First-principles data

Q: What does r2SCAN give for K2PtO2 (Immm)?
A: The net magnetisation per formula unit is 0.00 μ_B.

Q: What does r2SCAN give for Sc2Rh (I4/mmm)?
A: The total spin moment is 1.11 μB per formula unit.